Simulation summary

Ga2In3P4As in No. 44 was studied in DFT (r2SCAN), where its min. optical phonon freq. at Γ (imag. as negative) equals 52.76 cm-1.
Within GFN1-xTB (tight binding), In4P3Sb in No. 38 is found to have a min. optical phonon freq. at Γ (imag. as negative) of -31.62 cm-1.
Within PET-OMat-S (machine-learned potential), RhGa3 in Pm-3m is found to have a min. optical phonon freq. at Γ (imag. as negative) of 28.44 cm-1.
Hg2Cd2SeS3 in No. 5 was studied in DFT (r2SCAN), where its min. optical phonon freq. at Γ (imag. as negative) equals 26.25 cm-1.
Ga2Ir2YMg in No. 164 was studied in DFT (PBEsol), where its min. optical phonon freq. at Γ (imag. as negative) equals 66.29 cm-1.
ZrCoNiSi2 in I-4m2 (+2% uniaxial strain along [001]) was studied in DFT (r2SCAN), where its min. optical phonon freq. at Γ (imag. as negative) equals 163.7 cm-1.
NaK3Cl4 in No. 65 was studied in optB88-vdW, where its min. optical phonon freq. at Γ (imag. as negative) equals 62.33 cm-1.
NiRhIr2 in No. 119 was studied in DFT (r2SCAN), where its min. optical phonon freq. at Γ (imag. as negative) equals 142.9 cm-1.
Within hybrid DFT (HSE06), Al2CuAsS2 in No. 119 (at the lattice parameters of CuAl2AsSe2) is found to have a min. optical phonon freq. at Γ (imag. as negative) of 66.45 cm-1.
Within PET-MAD-S 1.6 (machine-learned potential), Al7PAs4Sb2 in No. 160 is found to have a min. optical phonon freq. at Γ (imag. as negative) of 35.43 cm-1, a mean phonon thermal conductivity κ_ph at a temperature of 300 K of 30.07 W m⁻¹ K⁻¹, a basal-plane (⊥ c) lattice thermal conductivity at room temperature of 36.20 W m⁻¹ K⁻¹, a lattice thermal conductivity in the c direction at room temperature of 17.83 W m⁻¹ K⁻¹ and a direction-averaged lattice contribution to the thermal conductivity at room temperature with every element isotopically pure of 30.34 W m⁻¹ K⁻¹.
CdMg3O4 in P-4m2 was studied in AM05, where its min. optical phonon freq. at Γ (imag. as negative) equals 87.52 cm-1.
Within DFT (PBEsol), L10 FeNi is found to have a min. optical phonon freq. at Γ (imag. as negative) of 214.4 cm-1.
FeCuSb in No. 129 was studied in rVV10, where its min. optical phonon freq. at Γ (imag. as negative) equals 84.99 cm-1.
Within DFT (PBEsol), PbMgZn2Se2Te2 in Cm (on the lattice of PbZn2CdSe2Te2) is found to have a min. optical phonon freq. at Γ (imag. as negative) of 40.35 cm-1.
Within DFT (PBEsol), Gd2Co2Si5Ge in Amm2 is found to have a min. optical phonon freq. at Γ (imag. as negative) of 93.77 cm-1.
Within DFT (r2SCAN), Bi2Te2O7 in No. 12 (uniaxially strained by +2% along [100]) is found to have a min. optical phonon freq. at Γ (imag. as negative) of -60.67 cm-1, an average electronic part of the relative permittivity of 4.739 and a long-wavelength refractive index n_∞ averaged over polarisation directions of 2.177.